crystal, space group, system, functional, remark, result
Ho5PdBi2, Pnma, -, r2SCAN+rVV10, -, E_hull 0.0 meV atom⁻¹; D(EF) 0.54 per eV per atom; unenhanced Sommerfeld coefficient γ 10.16 mJ/(mol K²); volumetric mass density 10.34 g/cm³; total magnetic moment without the 4f contribution 1.01 μB per formula unit; formation energy E_f calculated with spin–orbit coupling (SOC) -0.809 eV atom⁻¹
La2CoRhN, #123, -, r²SCAN, -, E_hull 168 meV atom⁻¹; cohesive energy of the solid 5.33 eV atom⁻¹; D(EF) 0.35 per eV per atom; unenhanced Sommerfeld coefficient γ 4.10 mJ/(mol K²); volumetric mass density 7.76 g/cm³
Hf4AuAlC2, #187, -, r²SCAN, -, E_hull 65 meV atom⁻¹; cohesive energy of the solid 6.73 eV atom⁻¹; D(EF) 0.59 per eV per atom; unenhanced Sommerfeld coefficient γ 11.20 mJ/(mol K²); volumetric mass density 12.14 g/cm³; formation energy E_f calculated with spin–orbit coupling (SOC) -0.780 eV atom⁻¹
RbEuI3, #63, -, r2SCAN+rVV10, -, vibrational contribution to the entropy at 50 K 76.5 J/(mol K); vibrational contribution to the entropy at 100 K 149.0 J/(mol K); vibrational contribution to the entropy at 200 K 231.0 J/(mol K); vibrational contribution to the entropy at 298 K 280.0 J/(mol K); vibrational contribution to the entropy at 600 K 367.0 J/(mol K); vibrational contribution to the entropy at 1000 K 430.5 J/(mol K)
YPtGe2, #63, -, r²SCAN, -, E_hull 64 meV atom⁻¹; cohesive energy of the solid 5.26 eV atom⁻¹; D(EF) 0.29 per eV per atom; unenhanced Sommerfeld coefficient γ 2.72 mJ/(mol K²); volumetric mass density 9.10 g/cm³; formation energy E_f calculated with spin–orbit coupling (SOC) -0.866 eV atom⁻¹
vanadium diselenide (VSe2), #160, -, PBEsol+DMFT, -, γ 14.430 mJ/(mol K²)
HfZr2N3, #71, -, r²SCAN, -, E_hull 40 meV atom⁻¹; cohesive energy of the solid 7.28 eV atom⁻¹; D(EF) 0.31 per eV per atom; unenhanced Sommerfeld coefficient γ 4.44 mJ/(mol K²); volumetric mass density 9.37 g/cm³; formation energy E_f calculated with spin–orbit coupling (SOC) -1.922 eV atom⁻¹
La4IrSn2, #12, -, r²SCAN, -, E_hull 38 meV atom⁻¹; cohesive energy of the solid 5.04 eV atom⁻¹; D(EF) 0.95 per eV per atom; unenhanced Sommerfeld coefficient γ 15.75 mJ/(mol K²); volumetric mass density 7.46 g/cm³; formation energy E_f calculated with spin–orbit coupling (SOC) -0.840 eV atom⁻¹
CuNb2Se6, #12, -, r2SCAN+rVV10, -, E_hull 57 meV atom⁻¹; cohesive energy of the solid 4.47 eV atom⁻¹; D(EF) 0.43 per eV per atom; unenhanced Sommerfeld coefficient γ 9.09 mJ/(mol K²); volumetric mass density 6.03 g/cm³
La2Cu2O5(100) slab, #55, d_slab = 8.1 Å, PBEsol+DMFT, -, γ 6.300 mJ/(mol K²)
Ni6Al2B, #225, -, "PBEsol, quasi-harmonic to first order, at constant pressure, with the electrons' part, if any", -, Cp at 300 K (PBEsol) 198.0 J/(mol K)
Ti6Pd5Sn, Cmmm, -, r²SCAN, -, E_hull 38 meV atom⁻¹; cohesive energy of the solid 4.83 eV atom⁻¹; D(EF) 0.86 per eV per atom; unenhanced Sommerfeld coefficient γ 24.5 mJ/(mol K²); volumetric mass density 8.09 g/cm³; formation energy E_f calculated with spin–orbit coupling (SOC) -0.510 eV atom⁻¹
TiSn2, I4/mcm, -, PBEsol+DMFT, -, γ 5.358 mJ/(mol K²)
TaNiCuAl, #216, keeping the TaIrCuAl lattice, PBEsol+DMFT, -, γ 4.892 mJ/(mol K²)
ZrMn4Si2, #136, -, r2SCAN+DMFT at 600 K with a fixed double counting, -, "percentage of magnetic-ion-derived states at the poorer edge of the DMFT gap Eg, reported as 0 if Eg is zero or set by a wide band 0.00 %; electronic heat capacity coefficient by DMFT 30.8 mJ/(mol K²)"
VNiZn, #107, -, r²SCAN, -, E_hull 59 meV atom⁻¹; cohesive energy of the solid 3.75 eV atom⁻¹; D(EF) 0.73 per eV per atom; unenhanced Sommerfeld coefficient γ 5.16 mJ/(mol K²); volumetric mass density 7.85 g/cm³
Na6Fe3P4O16, #2, -, "a learned potential, harmonic, at constant volume, without any electrons' part, on a structure that the potential relaxed and DFT didn't", -, "lattice specific heat Cv at 298 K (harmonic phonons, ML potential) 513 J/(mol K)"
MgZr2, #63, -, r²SCAN, -, E_hull 41 meV atom⁻¹; cohesive energy of the solid 4.34 eV atom⁻¹; D(EF) 0.69 per eV per atom; unenhanced Sommerfeld coefficient γ 4.89 mJ/(mol K²); volumetric mass density 4.96 g/cm³
ZnH(OH), #198, -, "r2SCAN, harmonic", -, "r2SCAN ratio of the top to the bottom of the first phonon gap (1 if gapless) 1.71; zero-point energy (ZPE) calculated with r2SCAN 149.3 meV atom⁻¹; S_vib(298 K, r2SCAN) 64.8 J/(mol K)"
YMgZn, #62, -, r²SCAN, -, E_hull 11 meV atom⁻¹; cohesive energy of the solid 2.74 eV atom⁻¹; D(EF) 0.47 per eV per atom; unenhanced Sommerfeld coefficient γ 3.33 mJ/(mol K²); volumetric mass density 4.45 g/cm³
Ca4Mg2Ag5, Ibam, -, r²SCAN, -, E_hull 52 meV atom⁻¹; cohesive energy of the solid 2.60 eV atom⁻¹; D(EF) 0.52 per eV per atom; unenhanced Sommerfeld coefficient γ 13.4 mJ/(mol K²); volumetric mass density 4.71 g/cm³
Ca8P5Cl, I-4, -, r²SCAN, -, vibrational contribution to the entropy at 50 K 31 J/(mol K); vibrational contribution to the entropy at 100 K 126 J/(mol K); vibrational contribution to the entropy at 200 K 304 J/(mol K); vibrational contribution to the entropy at 298 K 428 J/(mol K); vibrational contribution to the entropy at 600 K 662 J/(mol K); vibrational contribution to the entropy at 1000 K 839 J/(mol K)
NiIn(s), -, -, r²SCAN, -, volume change on formation from the elements -7.49 %; formation enthalpy -42.92 kJ/mol; formation energy relative to competing phases -7.08 kJ/mol
La3LuCo4Sn2, #38, external pressure of 1.5 GPa, PBEsol+DMFT, -, γ 32.65 mJ/(mol K²)
BaMgPdAu, #160, -, r²SCAN, -, E_hull 82 meV atom⁻¹; cohesive energy of the solid 3.49 eV atom⁻¹; D(EF) 0.28 per eV per atom; unenhanced Sommerfeld coefficient γ 2.68 mJ/(mol K²); volumetric mass density 7.41 g/cm³; formation energy E_f calculated with spin–orbit coupling (SOC) -0.670 eV atom⁻¹
beta-strontium imide (SrNH), -, -, r²SCAN, -, molar heat capacity at constant volume at 50 K 13.2 J/(mol K); molar heat capacity at constant volume at 100 K 28.8 J/(mol K); molar heat capacity at constant volume at 200 K 45.6 J/(mol K); molar heat capacity at constant volume at 298 K 54.0 J/(mol K); molar heat capacity at constant volume at 600 K 62.7 J/(mol K); molar heat capacity at constant volume at 1000 K 66.6 J/(mol K)
YRh2Ge2, #139, -, r²SCAN, -, E_hull 0.0 meV atom⁻¹; cohesive energy of the solid 5.51 eV atom⁻¹; D(EF) 0.48 per eV per atom; unenhanced Sommerfeld coefficient γ 5.65 mJ/(mol K²); volumetric mass density 8.40 g/cm³
V2Fe, #164, external pressure of 5 GPa, PBEsol+DMFT, -, γ 4.539 mJ/(mol K²)
Mg14GaBi, #187, -, r²SCAN, -, E_hull 56 meV atom⁻¹; cohesive energy of the solid 1.84 eV atom⁻¹; D(EF) 0.35 per eV per atom; unenhanced Sommerfeld coefficient γ 13.4 mJ/(mol K²); volumetric mass density 2.86 g/cm³; formation energy E_f calculated with spin–orbit coupling (SOC) -0.020 eV atom⁻¹
NbNiPt5, #123, -, r²SCAN, -, E_hull 50 meV atom⁻¹; cohesive energy of the solid 6.07 eV atom⁻¹; D(EF) 0.62 per eV per atom; unenhanced Sommerfeld coefficient γ 10.15 mJ/(mol K²); volumetric mass density 17.19 g/cm³; formation energy E_f calculated with spin–orbit coupling (SOC) -0.403 eV atom⁻¹
MoS2, P63mc, -, PBEsol+DMFT, -, γ 3.009 mJ/(mol K²)
amorphous Zr62Ta24Hf14 oxide, -, -, r2SCAN+rVV10, a learned potential made the glass, phonon entropy at 300 K 2.32 k_B per atom; energy of zero-point motion 69.5 meV atom⁻¹